| Formula | Symmetry | Theory | Result |
|---|---|---|---|
| Ta2FeNi9 | #123 | DFT (r2SCAN) | field gradient Vzz (Ta) 1.06 ×10²¹ V/m²; field gradient's asymmetry (Ta) 0.00; quadrupole coupling size (Ta) 81.2 MHz; highest NQR line (Ta) 17.4 MHz; field gradient Vzz (Fe) 1.10 ×10²¹ V/m²; field gradient's asymmetry (Fe) 0.00 |
| CH3N5 | #19 | r2SCAN+rVV10 | field gradient Vzz (C) -1.54 ×10²¹ V/m²; field gradient's asymmetry (C) 0.91 |
| NaAcOCl2 | #129 | DFT (r2SCAN) | field gradient Vzz (O) 0.59 ×10²¹ V/m²; field gradient's asymmetry (O) 0.00; quadrupole coupling size (O) 0.368 MHz; highest NQR line (O) 0.110 MHz |
| SrAgPoF | #129 | DFT (r2SCAN) | field gradient Vzz (Sr) 3.74 ×10²¹ V/m²; field gradient's asymmetry (Sr) 0.00; quadrupole coupling size (Sr) 27.6 MHz; highest NQR line (Sr) 4.60 MHz; field gradient Vzz (Ag) -1.87 ×10²¹ V/m²; field gradient's asymmetry (Ag) 0.00 |
| GaGeI | #63 | r2SCAN+rVV10 | field gradient Vzz (Ga) -15.8 ×10²¹ V/m²; field gradient's asymmetry (Ga) 0.40; quadrupole coupling size (Ga) 65.3 MHz; highest NQR line (Ga) 33.5 MHz; field gradient Vzz (Ge) -2.78 ×10²¹ V/m²; field gradient's asymmetry (Ge) 0.51 |
| Sc4SnBiN | Cmcm | DFT (r2SCAN) | field gradient Vzz (Sn) -2.88 ×10²¹ V/m²; field gradient's asymmetry (Sn) 0.06; field gradient Vzz (Bi) -5.34 ×10²¹ V/m²; field gradient's asymmetry (Bi) 0.26; quadrupole coupling size (Bi) 54.5 MHz; highest NQR line (Bi) 9.03 MHz |
| K8PbTe6 | #121 | r2SCAN+rVV10 | field gradient Vzz (K) 0.66 ×10²¹ V/m²; field gradient's asymmetry (K) 0.69; quadrupole coupling size (K) 0.956 MHz; highest NQR line (K) 0.514 MHz; field gradient Vzz (Pb) 13.6 ×10²¹ V/m²; field gradient's asymmetry (Pb) 0.00 |
| Nb2Pd3Se8 | #55 | DFT (r2SCAN) | field gradient Vzz (Nb) -6.89 ×10²¹ V/m²; field gradient's asymmetry (Nb) 0.53; quadrupole coupling size (Nb) 53.3 MHz; highest NQR line (Nb) 8.68 MHz |
| La3NiZn | #12 | DFT (r2SCAN) | field gradient Vzz (Ni) 3.57 ×10²¹ V/m²; field gradient's asymmetry (Ni) 0.73; quadrupole coupling size (Ni) 14.0 MHz; highest NQR line (Ni) 7.59 MHz; field gradient Vzz (Zn) -1.20 ×10²¹ V/m²; field gradient's asymmetry (Zn) 0.39 |
| La6RhSb2 | #189 | r2SCAN+rVV10 | field gradient Vzz (Rh) 10.8 ×10²¹ V/m²; field gradient's asymmetry (Rh) 0.33; field gradient Vzz (Sb) -1.82 ×10²¹ V/m²; field gradient's asymmetry (Sb) 0.97; quadrupole coupling size (Sb) 23.9 MHz; highest NQR line (Sb) 6.35 MHz |
| Fe2Co2Ni3 | #12 | DFT (r2SCAN) | field gradient Vzz (Fe) 0.58 ×10²¹ V/m²; field gradient's asymmetry (Fe) 0.62; field gradient Vzz (Co) 2.18 ×10²¹ V/m²; field gradient's asymmetry (Co) 0.30; quadrupole coupling size (Co) 22.1 MHz; highest NQR line (Co) 4.70 MHz |
| YAu2Zn2Ga | #164 | DFT (r2SCAN) | field gradient Vzz (Ga) -6.94 ×10²¹ V/m²; field gradient's asymmetry (Ga) 0.00; quadrupole coupling size (Ga) 28.7 MHz; highest NQR line (Ga) 14.3 MHz |
| AgInSnSe4 | #82 | r2SCAN+rVV10 | field gradient Vzz (Ag) 1.62 ×10²¹ V/m²; field gradient's asymmetry (Ag) 0.00; field gradient Vzz (In) 3.63 ×10²¹ V/m²; field gradient's asymmetry (In) 0.00; quadrupole coupling size (In) 67.7 MHz; highest NQR line (In) 11.3 MHz |
| CaLaIr4Ga4 | #123 | DFT (r2SCAN) | field gradient Vzz (Ca) -3.18 ×10²¹ V/m²; field gradient's asymmetry (Ca) 0.00; quadrupole coupling size (Ca) 3.14 MHz; highest NQR line (Ca) 0.672 MHz; field gradient Vzz (La) -20.2 ×10²¹ V/m²; field gradient's asymmetry (La) 0.00 |
| MnNi3Cu | #5 | DFT (r2SCAN) | field gradient Vzz (Mn) 0.89 ×10²¹ V/m²; field gradient's asymmetry (Mn) 0.62; quadrupole coupling size (Mn) 7.07 MHz; highest NQR line (Mn) 1.99 MHz |
| Y4GeSb2Te | P2/m | r2SCAN+rVV10 | field gradient Vzz (Ge) -0.88 ×10²¹ V/m²; field gradient's asymmetry (Ge) 0.06; quadrupole coupling size (Ge) 4.17 MHz; highest NQR line (Ge) 0.695 MHz; field gradient Vzz (Te) -3.63 ×10²¹ V/m²; field gradient's asymmetry (Te) 0.32 |
| RbTl2TiI6 | #1 | r2SCAN+U+rVV10 | field gradient Vzz (Rb) 1.64 ×10²¹ V/m²; field gradient's asymmetry (Rb) 0.17; quadrupole coupling size (Rb) 5.31 MHz; highest NQR line (Rb) 2.67 MHz; field gradient Vzz (Ti) 8.12 ×10²¹ V/m²; field gradient's asymmetry (Ti) 0.07 |
| Cr2NiIr2 | C2/m | DFT (r2SCAN) | field gradient Vzz (Cr) -0.55 ×10²¹ V/m²; field gradient's asymmetry (Cr) 0.69; quadrupole coupling size (Cr) 2.01 MHz; highest NQR line (Cr) 1.08 MHz; field gradient Vzz (Ni) 1.66 ×10²¹ V/m²; field gradient's asymmetry (Ni) 0.41 |
| Y2PdGa6 | #164 | DFT (r2SCAN) | field gradient Vzz (Ga) 4.26 ×10²¹ V/m²; field gradient's asymmetry (Ga) 0.88; quadrupole coupling size (Ga) 17.6 MHz; highest NQR line (Ga) 9.88 MHz |
| C14H13CuN2O6P | #2 | r2SCAN+rVV10 | field gradient Vzz (Cu) -13.5 ×10²¹ V/m²; field gradient's asymmetry (Cu) 0.44; quadrupole coupling size (Cu) 71.8 MHz; highest NQR line (Cu) 37.0 MHz; field gradient Vzz (P) 1.78 ×10²¹ V/m²; field gradient's asymmetry (P) 0.65 |
| Y2Ir3AuGa4 | #115 | DFT (r2SCAN) | field gradient Vzz (Y) 5.98 ×10²¹ V/m²; field gradient's asymmetry (Y) 0.16 |
| TiVSe4 | #10 | r2SCAN+rVV10 | field gradient Vzz (Ti) -3.03 ×10²¹ V/m²; field gradient's asymmetry (Ti) 0.49; quadrupole coupling size (Ti) 18.1 MHz; highest NQR line (Ti) 3.79 MHz; field gradient Vzz (V) 3.19 ×10²¹ V/m²; field gradient's asymmetry (V) 0.41 |
| CaY2Ag2 | #127 | DFT (r2SCAN) | field gradient Vzz (Ca) 3.38 ×10²¹ V/m²; field gradient's asymmetry (Ca) 0.00; quadrupole coupling size (Ca) 3.33 MHz; highest NQR line (Ca) 0.714 MHz; field gradient Vzz (Y) 3.83 ×10²¹ V/m²; field gradient's asymmetry (Y) 0.27 |
| ordered Tl2Te0.5Se2.5 | #87 | r2SCAN+rVV10 | field gradient Vzz (Tl) -7.33 ×10²¹ V/m²; field gradient's asymmetry (Tl) 0.99; field gradient Vzz (Te) -21.7 ×10²¹ V/m²; field gradient's asymmetry (Te) 0.00 |
| HfTi4Bi | #12 | DFT (r2SCAN) | field gradient Vzz (Hf) 31.7 ×10²¹ V/m²; field gradient's asymmetry (Hf) 0.06; quadrupole coupling size (Hf) 2580 MHz; highest NQR line (Hf) 553 MHz; field gradient Vzz (Bi) -7.84 ×10²¹ V/m²; field gradient's asymmetry (Bi) 0.20 |
| C12H12AuClF6N3P | P-1 | r2SCAN+rVV10 | field gradient Vzz (P) 0.39 ×10²¹ V/m²; field gradient's asymmetry (P) 0.20; field gradient Vzz (Cl) 21.3 ×10²¹ V/m²; field gradient's asymmetry (Cl) 0.15; quadrupole coupling size (Cl) 42.0 MHz; highest NQR line (Cl) 21.1 MHz |
| La3Ru4Ga4 | #217 | DFT (r2SCAN) | field gradient Vzz (La) -18.6 ×10²¹ V/m²; field gradient's asymmetry (La) 0.00; quadrupole coupling size (La) 92.4 MHz; highest NQR line (La) 19.8 MHz; field gradient Vzz (Ru) -5.52 ×10²¹ V/m²; field gradient's asymmetry (Ru) 0.00 |
| NiIrAu | #129 | DFT (r2SCAN) | field gradient Vzz (Ni) 0.53 ×10²¹ V/m²; field gradient's asymmetry (Ni) 0.00; quadrupole coupling size (Ni) 2.06 MHz; highest NQR line (Ni) 1.03 MHz |
| NaGa2PaCl8 | P2/m | r2SCAN+rVV10 | field gradient Vzz (Na) -0.69 ×10²¹ V/m²; field gradient's asymmetry (Na) 0.63; quadrupole coupling size (Na) 1.75 MHz; highest NQR line (Na) 0.929 MHz; field gradient Vzz (Ga) 6.70 ×10²¹ V/m²; field gradient's asymmetry (Ga) 0.51 |
| Ti6Co2Ni | #69 | DFT (r2SCAN) | field gradient Vzz (Co) -2.05 ×10²¹ V/m²; field gradient's asymmetry (Co) 0.10; quadrupole coupling size (Co) 20.9 MHz; highest NQR line (Co) 4.47 MHz; field gradient Vzz (Ni) 0.38 ×10²¹ V/m²; field gradient's asymmetry (Ni) 0.62 |
| Zr2CSe | #166 | DFT (r2SCAN) | field gradient Vzz (Zr) 2.53 ×10²¹ V/m²; field gradient's asymmetry (Zr) 0.00; quadrupole coupling size (Zr) 10.7 MHz; highest NQR line (Zr) 3.22 MHz; field gradient Vzz (C) 0.25 ×10²¹ V/m²; field gradient's asymmetry (C) 0.00 |
| Na3LiTh2Te6 | #12 | r2SCAN+rVV10 | field gradient Vzz (Li) 0.007 ×10²¹ V/m²; field gradient's asymmetry (Li) 0.39; quadrupole coupling size (Li) 0.0063 MHz; highest NQR line (Li) 0.0032 MHz; field gradient Vzz (Th) 3.11 ×10²¹ V/m²; field gradient's asymmetry (Th) 0.07 |